Simulation summary

formula & space group & system & method & remark & result \\
\hline
TmAl3 & Pm-3m & - & DFT-r2SCAN & metallic, and in good metals electrons carry most of the heat & B/G 1.19; longitudinal sound velocity 5.73 km s⁻¹; transverse speed of sound 3.61 km s⁻¹; Debye velocity 3.97 km s⁻¹; T_Debye 448 K; minimum phonon thermal conductivity 1.0 W/(m·K) \\
FeVO4 & P-1 & - & r2SCAN+U+rVV10 & - & occupation n_3d per Fe atom 5.6; normalized first moment of the occupied Fe 3d projected density of states about the VBM -5.68 eV; occupation n_3d per V atom 2.9; normalized first moment of the occupied V 3d projected density of states about the VBM -3.26 eV; occupation n_2p per O atom 4.9; normalized first moment of the occupied O 2p projected density of states about the VBM -2.48 eV \\
Sr2AsI & R-3m, no. 166 & (11-20) surface plane, 4.6 Å film & DFT-HSE06 & - & VBM depth below vacuum 3.93 eV \\
Cs3UI6 & P42/m, no. 84 & - & r2SCAN+U & - & magnitude of the spin contribution to the uranium magnetic moment in the presence of SOC 2.75 Bohr magnetons; spin contribution to the total magnetic moment with SOC 2.90 μB per formula unit \\
ordered Zr0.75Ti0.25Sb & P-3m1, no. 164 & - & MACE-MPA-0 (machine-learned potential) & - & mean atomic volume 23.9 Å^3/atom \\
Sr2PtGeN & P21/m, no. 11 & - & DFT-r2SCAN & - & modulus of elasticity in shear 16.9 GPa; elastic modulus 46.0 GPa; Poisson's ratio (μ) 0.36; mass density 6.57 g/cm³; hydrostatic bulk modulus 52.0 GPa; universal anisotropy index A^U 1.9 \\
Ca2NiIn8 & P4/mmm, no. 123 & - & DFT-r2SCAN & - & ħω_p (intraband, unscreened) 5.42 eV; lowest principal unscreened plasma frequency 4.48 eV; lowest plasmon energy 11.76 eV; −Re(ε)/Im(ε) at a wavelength of 633 nm 0.93; solar-weighted absorptance of an optically thick sample 24 %; visible light transmission (VLT) through a 10 nm film 18 % \\
Ti2FeB2 & P4/mbm, no. 127 & - & DFT-r2SCAN & - & mean Bader atomic volume of titanium 8.6 Å3; mean Bader atomic volume of iron 12.8 Å3; mean Bader atomic volume of boron 10.6 Å3 \\
C4H4BrCsN2O3 & P21/c, no. 14 & - & r2SCAN+rVV10 & - & bulk modulus B_0 15 GPa \\
RhPd & R-3m & - & DFT-r2SCAN & - & spectral extent of optical hyperbolicity 0.00 eV; interband ε_2 averaged over 800–2500 nm 86 \\
VRuCoSi3 & R3m & +1% biaxial strain in the (0001) plane & DFT-PBEsol & - & lowest zone-center optical phonon frequency (negative if imaginary) 142.4 cm-1 \\
RhCoHgAl & F-43m, no. 216 & - & DFT-HSE06 & doubtful: it includes the strain energy of another functional's geometry & enthalpy of formation -0.30 eV atom⁻¹ \\
Ca5Ir3O12 & P-62m & Sn substituting for Ir, 1 in 6 & DFT (LDA) & doubtful: it includes the strain energy of another functional's geometry & substitution energy -1.83 eV \\
Sc4Rh2PdGa & R-3m, no. 166 & - & DFT-r2SCAN & - & ε_2 at 3 eV excluding the intraband (Drude) term 9.2; ε_2 at 5 eV excluding the intraband (Drude) term 13 \\
CrPt & Pmma, no. 51 & -3% biaxial strain in the (001) plane, other dimensions held & DFT-PBEsol & - & calculated E_gap 0.00 eV \\
GaScIn2N4 & Cm, no. 8 & -2% biaxial strain in the (100) plane & DFT-r2SCAN & - & lowest zone-center optical phonon frequency (negative if imaginary) 122.2 cm-1 \\